## Sc5InGa4 (P4/mmm, #123)
r2SCAN results
intensity reflection coefficient at 450 nm: 55 %
intensity reflection coefficient at 550 nm: 57 %
intensity reflection coefficient at 633 nm: 58 %
intensity reflection coefficient at 650 nm: 58 %

## Ca2LaSc (P4mm, #99)
r2SCAN results
intensity reflection coefficient at 450 nm: 57 %
intensity reflection coefficient at 550 nm: 63 %
intensity reflection coefficient at 633 nm: 65 %
intensity reflection coefficient at 650 nm: 66 %

## CaLaGa (P63/mmc)
r2SCAN results
intensity reflection coefficient at 450 nm: 56 %
intensity reflection coefficient at 550 nm: 57 %
intensity reflection coefficient at 633 nm: 55 %
intensity reflection coefficient at 650 nm: 54 %

## SrPdAgSn2 (I-4m2, #119)
r2SCAN results
intensity reflection coefficient at 450 nm: 50 %
intensity reflection coefficient at 550 nm: 39 %
intensity reflection coefficient at 633 nm: 50 %
intensity reflection coefficient at 650 nm: 53 %